{"formula": "NaPb2IO6", "sg": "P21/c", "case": "(100) surface, ending in half a plane of Na over O", "xc": "r2SCAN", "surface energy γ [J m-2]": 0.46}
{"formula": "matlockite-type BaClF", "case": "holes", "xc": "HSE06 with spin–orbit coupling", "(S²σ/τ)_max at T = 300 K [×10¹⁰ W/(m K² s)]": 9.6, "(S²σ/τ)_max at T = 600 K [×10¹⁰ W/(m K² s)]": 22, "(S²σ/τ)_max at T = 900 K [×10¹⁰ W/(m K² s)]": 27}
{"formula": "Ta₅Al₃", "sg": "Cmmm", "case": "niobium-on-tantalum substitution (site 1 of 3), site fraction 1/20", "xc": "HSE06", "electronic density of states near the Fermi level (within about 0.4 eV) [states/eV per atom]": 0.441}
{"formula": "Y₂PdGe", "sg": "P2₁/m", "xc": "r2SCAN", "Pd–Ge nearest-neighbor distance [Å]": 2.79, "Y–Pd nearest-neighbor distance [Å]": 2.93}
{"formula": "Sr₂MgReO₆", "sg": "C2/m", "xc": "r2SCAN", "lightness (L*)": 44, "a* (CIELAB colour)": 0.00, "b* coordinate in CIELAB colour space": -9, "CIE 1976 a,b chroma": 9}
{"formula": "C15H14BrMnN2O3S", "sg": "P-1", "xc": "r²SCAN+rVV10", "heat of formation [eV/atom]": -0.21}
{"formula": "SrCo₃(P₂O₇)₂", "sg": "P2₁/c", "xc": "r²SCAN+U", "mean force-constant self-term for Sr [N/m]": 91, "mean force-constant self-term for Co [N/m]": 161, "mean force-constant self-term for P [N/m]": 1014, "mean force-constant self-term for O [N/m]": 359}
{"formula": "Ta₆W₅Ir", "sg": "C2/m", "xc": "r2SCAN", "ρph(300 K) along the best-conducting direction (r2SCAN) [uOhm cm]": 7.81, "r2SCAN electrical resistivity anisotropy ratio (max/min)": 1.25, "r2SCAN electron-phonon resistivity at 77 K in the Ziman approximation [uOhm cm]": 1.25, "temperature coefficient of resistivity (TCR) due to electron-phonon scattering at 300 K, calculated with r2SCAN [% per K]": 0.363, "τ_Drude (300 K, r2SCAN) [fs]": 23.6, "r2SCAN plasma frequency [eV]": 4.93}